DFT-r2SCAN gives rhombohedral Y₂Mn₁₇C₃ (R3, No. 146) a resistivity times mean free path along worst axis of 49.6 ×10⁻¹⁶ Ω m² and a spin polarisation of current of 13 %.

PBEsol+DMFT at 600 K with a fixed double counting gives tetragonal NdFeSi (P4/nmm, No. 129) (remark: 4f levels left out) a magnetic ions' share of the states at the poorer edge of the gap by DMFT, taken as 0 if there is no gap or a wide band sets it of 0.00 %.

r2SCAN+rVV10 gives InSnO2F (P4mm) a switching barrier upper bound of 340 meV/atom, an ideal switching field upper bound of 56.3 MV/cm and a non-polar reference's energy above the crystal of 340 meV/atom.

HSE06+SOC predicts that electrons in the conduction band of tetragonal Al₂CS (I4̄2d, No. 122) has a highest power factor over relaxation time (300 K) of 4.5 ×10¹⁰ W/(m K² s), a highest power factor over relaxation time (600 K) of 16 ×10¹⁰ W/(m K² s) and a highest power factor over relaxation time (900 K) of 31 ×10¹⁰ W/(m K² s).

r2SCAN+rVV10 predicts that Pd(111) in contact with bixbyite-type In₂O₃(110) has a spacing of 1.99 Å.

DFT-r2SCAN predicts that NiAuF (Cmc21) has a bulk modulus of 82 GPa.

DFT-r2SCAN gives AlCr5S8 (F-43m) an energy above hull of 0.0 meV/atom, a cohesive energy of 4.27 eV/atom and a density of 3.55 g/cm³.

HSE06+D3 gives triclinic CH₃F₂NOS (P1̄, No. 2) (+2% (100) biaxial strain) a longest distance from N to its first shell of neighbours of 1.455 Å and a strain normal to the (100) plane of -1.546 %.